* ZrNi2P2 [No. 139]: r2SCAN meta-GGA density of states within about 0.4 eV of the Fermi level 0.354 states/eV per atom
* Li3Mg2USe6 [No. 12]: r²SCAN shifted to the HSE06 gap refractive index at long wavelengths 2.56, electronic permittivity 6.58, refractive index at 589 nm 2.91, birefringence at long wavelengths 0.082, birefringence at 589 nm 0.150, onset of direct absorption at 1 per μm 2.32 eV
* AgPtRhO4 [Imma]: r2SCAN meta-GGA field gradient Vzz (Ag) -1.63 ×10²¹ V/m², field gradient's asymmetry (Ag) 0.71, field gradient Vzz (Rh) 3.80 ×10²¹ V/m², field gradient's asymmetry (Rh) 0.38
* BeGa2Te4 [No. 82]: r²SCAN+rVV10 shifted to the HSE06 gap refractive index at long wavelengths 2.96, electronic permittivity 8.77, refractive index at 589 nm 3.41, birefringence at long wavelengths 0.042, birefringence at 589 nm 0.054, onset of direct absorption at 1 per μm 2.36 eV
* glassy 69ZnO–19Ga2O3–11.9SiO2 (mol%): r²SCAN with HSE06's shift (remark: a learned potential made the glass) refractive index at 633 nm 1.883
* HfSiO4 [I41/amd], F on O's site next to interstitial H: r2SCAN meta-GGA (remark: the host may rearrange around F_O–H_i(-2)) metastable transition level above valence band (-1/-2) 5.10 eV, metastable transition level above valence band (-2/-3) 6.24 eV
* C7H6BNO3 [P21/c]: r²SCAN+rVV10 nearest neighbours (H–O) 0.99 Å, nearest neighbours (H–N) 1.03 Å, nearest neighbours (C–H) 1.08 Å, nearest neighbours (C–O) 1.26 Å, nearest neighbours (B–O) 1.34 Å, nearest neighbours (O–N) 1.38 Å
* Nb3V8Sb [No. 156], 121Sb Mössbauer resonance: r2SCAN meta-GGA isomer shift against InSb (Sb) 3.51 mm/s, quadrupole coupling (Sb) 0.04 mm/s, field gradient Vzz (Sb) -0.091 ×10²¹ V/m², field gradient's asymmetry (Sb) 0.00
* TiMnSb [No. 129]: r2SCAN meta-GGA sizes of spin moments (with spin-orbit coupling, Ti) 1.01 μB, sizes of spin moments (with spin-orbit coupling, Mn) 3.53 μB
* Sr2MgSbAs [No. 36]: r2SCAN meta-GGA (remark: signs depend on the cell's orientation) second-harmonic coefficient (d32) -6.45 pm/V, second-harmonic coefficient (d31) 3.10 pm/V, second-harmonic coefficient (d33) -2.71 pm/V
* bixbyite Dy2O3(110) on cubic SiGe(110): r²SCAN+rVV10 work of separation 2.01 J/m², shortest distance across 1.70 Å, interface dipole -3.19 eV
* BaYScO4 [No. 62]: r2SCAN meta-GGA volume 14.4 Å³ per atom